Simulation summary

## C3Si7 (Cm, #8)
PET-OMat-S (machine-learned potential) results
unit cell volume (20 atoms): 275.0 Å³
volume per atom: 13.75 Å³

## Ba2ZnSb2 (Ibam, #72)
r2SCAN+rVV10 results
unit cell volume: 711.2 Å³
number of formula units Z: 4

## L21 Ru2HfSn
r²SCAN results
unit cell volume (Z = 4): 262.1 Å³
volume per atom: 16.38 Å³

## CaLaScHfO6 (P21)
r²SCAN results
unit cell volume (Z = 2): 261.4 Å³

## Y3Au2Ga (P4/mmm, #123)
HSE12s results
unit cell volume (6 atoms): 139.6 Å³

## K3BeZr6Cl15 (C2/c, #15)
r2SCAN+rVV10 results
unit cell volume (Z = 4): 2577 Å³
volume per atom: 25.77 Å³

## Fe6PbBi (P-6m2, #187)
PBEsol results
unit cell volume (Z = 1): 117.0 Å³
volume per atom: 14.63 Å³

## Cu2SiS3 (Cmc2_1, #36)
r²SCAN results
unit cell volume (24 atoms): 418.8 Å³

## Au4MnTe4 (I-42m)
PBEsol results
unit cell volume: 477.8 Å³
number of formula units Z: 2

## Sc3OsRuAu (I4/mmm, #139)
HSE06 results
unit cell volume (Z = 4): 414.0 Å³
volume per atom: 17.25 Å³

## TaCu5Al4 (P4/mmm)
PET-OMat-S (machine-learned potential) results
unit cell volume (Z = 1): 134.9 Å³

## cobalt pentlandite (Co9S8)
PBE results
unit cell volume (Z = 4): 938.1 Å³

## MgSO4 (Cmcm)
PBEsol results
unit cell volume (Z = 4): 282.4 Å³
volume per atom: 11.77 Å³

## As4S7 (P1, #1)
r2SCAN+D4 results
unit cell volume (Z = 1): 330.0 Å³

## Cu3NiTe4 (P-43m, #215)
HSEsol results
unit cell volume: 181.0 Å³
number of formula units Z: 1

## Ga2TeSe (P-6m2, #187)
vdW-DF2 results
unit cell volume (8 atoms): 251.9 Å³
volume per atom: 31.48 Å³